Q: What does r2SCAN+U give for Ca1 Cu3 O4 (Pm-3n) (remark: without scattering by spins)?
A: The lattice thermal conductivity along a at 300 K by the Boltzmann equation in r2SCAN+U is 17.40 W/(m K), the lattice thermal conductivity along b at 300 K by the Boltzmann equation in r2SCAN+U is 17.40 W/(m K), the lattice thermal conductivity along c at 300 K by the Boltzmann equation in r2SCAN+U is 17.40 W/(m K), the lattice thermal conductivity in its best direction at 300 K by the Boltzmann equation in r2SCAN+U is 17.40 W/(m K) and the mean lattice thermal conductivity with one isotope of each element at 300 K by the Boltzmann equation in r2SCAN+U is 17.88 W/(m K).